DFT results

## Cu2MgO4 (space group I41/a), interstitial O
r²SCAN with HSE06 band edges results
transition level above valence band (+2/+1): 0.67 eV
transition level below conduction band (+2/+1): 1.45 eV
transition level above valence band (+1/0): 0.96 eV
transition level below conduction band (+1/0): 1.15 eV

## Ni5Cr (space group Cmmm)
r2SCAN results
elastic constant (C44): 149 GPa
elastic constant (C55): 147 GPa
elastic constant (C66): 143 GPa